Computed values

When F_S in Zn3P2S8 (space group P-4n2, no. 118) (8i position, fractional coordinates 0.03, 0.24, 0.37) is calculated with hybrid DFT (HSE06), the (-/+) thermodynamic transition level above the valence band edge is 2.00 eV and the (-/+) thermodynamic transition level below the conduction band edge is 1.46 eV. When YCo2Al9 (space group P6/mmm, no. 191) is calculated with DFT (r2SCAN), the B_0 is 100 GPa. We ran DFT (r2SCAN) on Pd3Hg (space group I4/mmm) and found that its colour parameter L* is 81, its color coordinate a* is 2, its CIELAB b* is 6 and its chroma C* is 6. We ran rVV10 on PdTe2 (space group P-3m1) (remark: without LO-TO splitting) and found that its highest-frequency Γ mode without LO–TO splitting is 168 cm-1. When Ca2MgCu4Ga3 (space group P-4m2, no. 115) is calculated with DFT (r2SCAN), the spectral width of the hyperbolic regime is 0.00 eV and the mean imaginary part of the interband dielectric function from 800 to 2500 nm is 35. We ran r2SCAN+rVV10 shifted to the HSE06 gap on C6H12PN3S (space group R3m, no. 160) and found that its n(0) is 1.78, its ε_∞ is 3.15, its index of refraction n for 589 nm light is 1.80, its birefringence in the long-wavelength limit is 0.193, its double refraction for 589 nm light is 0.213 and its Abbe number is 41. We ran r2SCAN shifted to the HSE06 gap on EuTmCuS3 (space group Cmcm) (remark: 4f levels left out) and found that its calculated offset of the absorption onset above the band gap is 0.06 eV, its threshold energy for direct absorption of 10 per micrometer is 1.66 eV, its α_dir(589 nm) is 9.4 per μm and its ideal solar cell efficiency η (thickness L = 0.5 μm, direct absorption) is 29.6 %. We ran DFT (r2SCAN) on FeCo6 (space group R-3m) and found that its Fe-3d N(E_F) per eV per Fe atom is 0.46 and its Co-3d N(E_F) per eV per Co atom is 0.86. When the (110) surface of Y5Ir4Ni (space group P4/mmm) (4.7 Å film) is calculated with hybrid DFT (HSE06) (remark: doubtful), the N(E) within ~0.2 eV of E_F is 0.389 states/eV per atom. We ran r2SCAN + SOC on p-type carriers in LaPdAs (space group P63/mmc, no. 194) (remark: The undoped crystal's own electrons and holes change the coefficient by 10 μV/K or more up to 10²⁰ per cm³ at 300 K, up to 10²⁰ at 600 K and up to 10²⁰ at 900 K, and the second set's often at heavier doping and lower temperature too. Those values, of which some even have their sign reversed, hang on the overlap, and on giving electrons and holes the same relaxation time. r2SCAN can close a real gap. HSE06 gives these bands no gap) and found that its 900 K Seebeck coefficient when doped to 1e+18 carriers per cubic centimeter is 7 μV K⁻¹, its 900 K Seebeck coefficient when doped to 1e+20 carriers per cubic centimeter is 16 μV K⁻¹ and its 900 K Seebeck coefficient when doped to 1e+21 carriers per cubic centimeter is 43 μV K⁻¹. When F_O in zinc metagermanate ilmenite is calculated with r2SCAN with HSE06 band edges, the (0/+) thermodynamic transition level above the valence band edge is 4.40 eV and the (0/+) thermodynamic transition level below the conduction band edge is 0.02 eV. When Zr3GeO8 (space group I-42m, no. 121) is calculated with DFT (r2SCAN), the energy above hull (E_hull) is 2 meV/atom, the crystal binding energy relative to isolated atoms is 6.91 eV per atom and the density is 5.97 g/cm3.